monoclinic potassium trifluorochromate(II) | PET-OMat-S (machine-learned potential) | conventional cell volume (20 atoms) 309.0 Å³ | volume per atom 15.45 Å³
Cd$_{3}$Sn (R-3m) | r²SCAN | conventional cell volume (hexagonal axes, 12 atoms) 280.7 Å³
lithium nitridotungstate (P4$_{2}$/nmc) | r²SCAN+rVV10 | conventional cell volume 214.3 Å³ | number of formula units Z 2
Pb$_{2}$SnZnS$_{4}$ (Pm) | PET-OMat-S (machine-learned potential) | conventional cell volume 235.7 Å³ | number of atoms in the cell 8
WV$_{3}$C$_{4}$ (Pmm2) | r²SCAN | conventional cell volume 76.30 Å³ | number of formula units Z 1 | volume per atom 9.537 Å³
CrB-type manganese monoboride | r²SCAN | conventional cell volume 66.72 Å³ | number of formula units Z 4
LuCuSn (P6$_{3}$mc) | BEEF-vdW | conventional cell volume (Z = 2) 127.1 Å³
Hg$_{2}$Br (C2/m) | r²SCAN+rVV10 | conventional cell volume (Z = 4) 377.8 Å³
monoclinic hafnium dioxide (P2$_{1}$/c) | PET-MAD-S 1.6 (machine-learned potential) | conventional cell volume 138.8 Å³ | number of formula units Z 4 | volume per atom 11.57 Å³
scandium mononitride (P-6m2) | r²SCAN | conventional cell volume (2 atoms) 23.50 Å³
osmium disilicide (P4/mmm) | r²SCAN | conventional cell volume (Z = 1) 43.77 Å³ | volume per atom 14.59 Å³
Sc2AsO2 (I4/mmm) | SevenNet-l3i5 (machine-learned potential) | conventional cell volume 148.2 Å³ | number of atoms in the cell 10